First-principles data

* Nb: WC unit-cell volume 35.11 Å³, number of atoms in the cell 2
* intermetallic V₃Al (Cmcm, No. 63): HISS+SOC unit-cell volume 214.5 Å³, number of formula units Z 4
* ZnGe2 (Fm-3m): HSE unit-cell volume (12 atoms) 234.1 Å³
* barium lead tin chloride (BaPbSnCl₆) (P4₂nm, No. 102): r2SCAN+rVV10 unit-cell volume (18 atoms) 618.1 Å³
* intermetallic LiNbOsPb (F4̄3m, No. 216): r²SCAN unit-cell volume 264.4 Å³, number of atoms in the cell 16
* strontium beryllium phosphide (SrBe₃P₃) (Pm3̄n, No. 223): r²SCAN unit-cell volume (14 atoms) 231.0 Å³
* ZrSn₂S₄Te₂ (P3̄m1, No. 164): r2SCAN+rVV10 unit-cell volume 234.2 Å³, number of formula units Z 1
* intermetallic PbBi (P4/mmm, No. 123): PET-OMat-S (machine-learned potential) unit-cell volume 64.26 Å³, number of atoms in the cell 2
* La3Ru2Sn7 (Cmmm): r²SCAN unit-cell volume 622.3 Å³, number of atoms in the cell 24
* MoSeTe (P-6m2): rev-vdW-DF2 unit-cell volume 137.9 Å³, number of atoms in the cell 6, volume per atom 22.98 Å³
* manganese platinum silicide (MnPt₇Si₂) (I4/mmm, No. 139): PET-OMat-S (machine-learned potential) (remark: not the ground state) unit-cell volume 311.1 Å³, number of formula units Z 2
* Zr₂GeSiO₈ (Cmm2, No. 35): SevenNet-l3i5 (machine-learned potential) unit-cell volume 264.2 Å³, number of atoms in the cell 24, volume per atom 11.01 Å³
* TiCu₄SiSe₂Te₄ (Cm, No. 8): GGA-PBEsol unit-cell volume 535.2 Å³, number of formula units Z 2, volume per atom 22.30 Å³
* intermetallic IrAl₂ (Fm3̄m, No. 225): GGA-PBEsol unit-cell volume 199.7 Å³, number of atoms in the cell 12, volume per atom 16.64 Å³
* CdCl2-type NiCl₂: RPBE (remark: it relaxed far from the starting structure) unit-cell volume (hexagonal axes, 9 atoms) 236.3 Å³
* lithium aluminum oxide (LiAl₅O₈) (Pmna, No. 53): MACE-MPA-0 (machine-learned potential) unit-cell volume (Z = 2) 255.6 Å³
* Heusler InPt₂Sc: GGA-PBEsol unit-cell volume (Z = 4) 275.3 Å³
* NbW (Cmmm): GGA-PBEsol unit-cell volume (4 atoms) 65.67 Å³
* Ge₂SeTe (R3̄m, No. 166): GGA-PBE unit-cell volume (hexagonal axes) 298.3 Å³, number of formula units Z 3
* BaMgSn2Se6 (P21/c): r²SCAN unit-cell volume (40 atoms) 1264 Å³
* Na₃H₃TeSe₂ (P3m1, No. 156): r2SCAN+rVV10 unit-cell volume (Z = 1) 182.7 Å³
* palladium chromium oxide (PdCr₂O₆) (P4₂/mnm, No. 136): r2SCAN+U unit-cell volume (18 atoms) 176.9 Å³, volume per atom 9.830 Å³
* α-Li₃N: PBE+D3 unit-cell volume (Z = 1) 41.32 Å³
* alpha-Ta₂C (P3̄m1, No. 164): r²SCAN unit-cell volume (3 atoms) 41.53 Å³, volume per atom 13.84 Å³